DFT results

| compound | symmetry | system | functional | remark | result |
|---|---|---|---|---|---|
| CaMg(AsO₄)F | C2/c, No. 15 | - | DFT (r2SCAN) | elastically unstable | elastic stiffness constant C46 31.7 GPa |
| Sc₃GeN (1 1 0) | P4/mbm, No. 127 | - | DFT (r2SCAN) | - | surface energy σ 1.27 J m⁻² |
| LaB2C2 | I4/mcm | - | DFT (r2SCAN) | - | elastic stiffness constant C11 422 GPa; elastic stiffness constant C12 181 GPa; elastic stiffness constant C13 51.0 GPa; elastic stiffness constant C33 232 GPa; elastic stiffness constant C44 86.2 GPa; elastic stiffness constant C66 184 GPa |
| Cs₂MnFe(CN)₆ | Fm3̄m, No. 225 | - | DFT (r2SCAN) | - | average Bader volume of Cs 40.3 Å^3; average Bader volume of Mn 9.8 Å^3; average Bader volume of Fe 7.8 Å^3; average Bader volume of C 10.3 Å^3; average Bader volume of N 21.0 Å^3 |
| CsLaZnTe₃ | Cmcm, No. 63 | - | r2SCAN+rVV10 | - | max. phonon frequency 194 cm-1; ω_LO,max at Γ 194 cm-1; ⟨ω_ph⟩ 93 cm-1; Θ_D from the first moment of the phonon DOS 178 K; largest phonon band gap 0 cm-1; zero-point vibrational energy 17.2 meV/atom |
| SrHfN2 | P4/nmm | - | PET-OMat-S (machine-learned potential) | - | formation energy per atom -1.47 eV per atom |
| C₃₂H₁₆GeI₂N₈ | P1̄, No. 2 | - | r2SCAN+rVV10 shifted to the HSE06 gap | - | calculated absorption onset relative to the band gap 0.00 eV; lowest photon energy with direct absorption coefficient α_dir ≥ 10 μm⁻¹ 1.47 eV |
| MnIrO₆ | C2, No. 5 | - | r2SCAN+rVV10 | - | exfoliation energy (E_exf) 19.0 meV/Å²; exfoliation energy 52 meV/atom; exfoliation energy relative to a lower-energy bulk stacking 20.4 meV/Å² |
| Cs2PdAg2 | Immm | - | DFT (r2SCAN) | - | bulk modulus 25 GPa |
| CaAg2SiS4 | I222 | - | DFT (r2SCAN) | - | position of the strongest Raman peak 390 cm-1; area % of the strongest Raman peak 42; scattering efficiency of the strongest Raman-active phonon 1100 ×10⁻⁹ per cm per sr; total Raman scattering efficiency 2600 ×10⁻⁹ per cm per sr; average electronic dielectric constant 5.95 |
| Ag₂As₂O₇ | C2/m, No. 12 | - | DFT (r2SCAN) | - | Ag 4d electron count per atom (filled states) 9.4; band center ε_4d − E_VBM of occupied Ag states -2.65 eV; As 4s electron count per atom (filled states) 0.5; band center ε_4s − E_VBM of occupied As states -9.43 eV; As 4p electron count per atom (filled states) 1.2; band center ε_4p − E_VBM of occupied As states -5.50 eV |
| Pt₂Cu₃Zn₃ | Pmmm, No. 47 | - | DFT (r2SCAN) | - | imaginary part of the dielectric constant due to interband transitions at 0.5 eV 85; imaginary part of the dielectric constant due to interband transitions at 0.75 eV 52; imaginary part of the dielectric constant due to interband transitions at 1 eV 30; imaginary part of the dielectric constant due to interband transitions at 1.25 eV 19; imaginary part of the dielectric constant due to interband transitions at 1.5 eV 14; imaginary part of the dielectric constant due to interband transitions at 2 eV 11 |
| ordered GeS₀.₅Te₀.₅ | Cm, No. 8 | (100)-plane biaxial strain: +0.5% | SevenNet-l3i5 (machine-learned potential) | doubtful: it relaxed to a cell whose proportions differ from the given one's by over 8% | lowest optical phonon frequency at Γ (imaginary shown as negative) 55.28 cm-1 |
| Na₄OBr₂ | I4/mmm, No. 139 | - | DFT (r2SCAN) | - | Frohlich constant for electrons 3.15; electron polaron binding energy E_p 89 meV; electron polaron effective mass 0.66 m_e; hole Fröhlich parameter α_h 12.1; average longitudinal optical (LO) phonon energy 27 meV |
| La₂Ir₄CuP₃ | P4̄m2, No. 115 | - | DFT (r2SCAN) | - | reflectance at a wavelength of 450 nm 46 %; reflectance at a wavelength of 550 nm 49 %; reflectance at a wavelength of 633 nm 50 %; reflectance at a wavelength of 650 nm 50 % |
| KCrSnSe₄ | Pm, No. 6 | - | r2SCAN+rVV10 | - | Cr NQCC (absolute value) 2.10 MHz; highest Cr NQR frequency 1.14 MHz; principal EFG component V_zz at the Sn site -1.16 ×10²¹ V/m²; η of the EFG at Sn 0.05 |
| hexagonal Nb₂AlC(0001) grown on cubic Fe(111) | - | - | r2SCAN+rVV10 | - | ideal work of separation 4.34 J m⁻²; shortest interfacial contact distance 2.34 Å; ΔΦ (Nb₂AlC relative to Fe) 1.04 eV |
| amorphous La49Al23Zr16Sc12 oxide | - | - | r2SCAN+rVV10 | a learned potential made the glass | density d 5.38 g/cm³ |
| YPdZnGa₂ | I4̄m2, No. 119 | - | DFT (r2SCAN) | - | width of the hyperbolic frequency range 0.00 eV; interband ε_2 averaged over 800–2500 nm 28 |
| CaSc₅In₆ | Immm, No. 71 | - | DFT (r2SCAN) | - | imaginary part of the dielectric constant due to interband transitions at 0.5 eV 20; imaginary part of the dielectric constant due to interband transitions at 0.75 eV 28; imaginary part of the dielectric constant due to interband transitions at 1 eV 40; imaginary part of the dielectric constant due to interband transitions at 1.25 eV 35; imaginary part of the dielectric constant due to interband transitions at 1.5 eV 28; imaginary part of the dielectric constant due to interband transitions at 2 eV 20 |
| Sr₄MgSb₃O₁₂ | Im3̄m, No. 229 | - | DFT (r2SCAN) | metallic, and in good metals electrons carry most of the heat | ratio of bulk modulus to shear modulus 1.60; longitudinal elastic wave velocity (v_l) 6.72 km/s; v_t 3.93 km/s; mean acoustic wave velocity 4.36 km/s; T_Debye 548 K; minimum lattice thermal conductivity κ_min 1.4 W/m·K |
| Ti₂MnCo | Fm3̄m, No. 225 | - | r2SCAN + spin-orbit coupling | - | orbital moment per Mn atom (M ∥ c) -0.003 Bohr magnetons; orbital moment of Mn for a-axis magnetisation 0.000 Bohr magnetons |
| Ba2CdSeO6 | Fm-3m | - | GW (G0W0@r2SCAN) | - | optical reflectivity at a wavelength of 589 nm 14.16 %; n at 589 nm 2.207; optical extinction coefficient at a wavelength of 589 nm 0.018; n at 193 nm 2.252; optical extinction coefficient at a wavelength of 193 nm 0.249 |
| C₄H₁₄N₂O₁₀Te₂V₂ | P1̄, No. 2 | - | r2SCAN+U+rVV10 | - | ratio of bulk modulus to shear modulus 2.32; longitudinal elastic wave velocity (v_l) 3.73 km/s; v_t 1.95 km/s; mean acoustic wave velocity 2.18 km/s; T_Debye 305 K; minimum lattice thermal conductivity κ_min 0.94 W/m·K |
| orthorhombic SnSe | Pnma, No. 62 | - | r2SCAN+rVV10 and r2SCAN | - | average longitudinal optical (LO) phonon energy 22 meV |
| Rb2PtBr2F4 | I4/mmm | - | r2SCAN shifted to the HSE06 gap | - | calculated absorption onset relative to the band gap 1.08 eV; lowest photon energy with direct absorption coefficient α_dir ≥ 10 μm⁻¹ 3.88 eV; linear absorption coefficient (direct transitions, 589 nm) 0.00 per μm; limiting efficiency of a 0.5-micrometre-thick solar cell based on the direct absorption spectrum 1.2 % |
| AgZn₂AlS₄ | I4̄2m, No. 121 | H in an interstitial position (Hᵢ), growth conditions giving the lowest defect formation energy | r2SCAN with HSE06 band edges | - | defect formation energy ΔH_D,q (q = +1, E_F = E_V) 0.15 eV; defect formation energy ΔH_D,q (q = 0, E_F = E_V) 2.61 eV; defect formation energy ΔH_D,q (q = -1, E_F = E_V) 4.21 eV |
| NaSi₁₇ type-II silicon clathrate | - | - | DFT (r2SCAN) | - | perceptual lightness L* 65; a* (CIELAB colour) -1; CIELAB b* -7; C*_ab 7 |
| Ba₃AlSb₃ | Cmce, No. 64 | - | r2SCAN + spin-orbit coupling | - | spin splitting of the valence band 0.00 meV; valence-band spin-splitting constant 0.00 eV Å; conduction band spin-splitting energy 0.00 meV; conduction-band spin-splitting coefficient α 0.00 eV Å |
| La₆Ni₂Al | Immm, No. 71 | - | DFT (r2SCAN) | - | electronic density of states at the Fermi level N(E_F) 0.77 per eV per atom |
| Ti3Ni4Ga | P4/mmm | - | DFT (r2SCAN) | - | ρλ along the worst axis 10.9 ×10⁻¹⁶ Ω m² |
| La2Rh4CuSn3 | P-4m2 | - | DFT (r2SCAN) | - | electronic density of states at the Fermi level N(E_F) 0.51 per eV per atom |